We ran r²SCAN on zirconium aluminum nitride (Zr3AlN) (space group Cmcm, No. 63) and found that its cell volume (20 atoms) is 349.8 Å³.